Computed values

Formula & Space group & Theory & Electron mass (in the ab plane) [m_e] & Electron mass (along c) [m_e] \\
\hline
Rb3Pm3ZrS8 & R-3m & r²SCAN+rVV10 & 0.54 & 1.6 \\